First-principles data

## trigonal In3Ga3S3TeSe2 [P31m, #157]
PET-OMat-S+D3(BJ) (machine-learned potential) results
unit-cell volume (Z = 1): 312.9 Å³
volume per atom: 26.08 Å³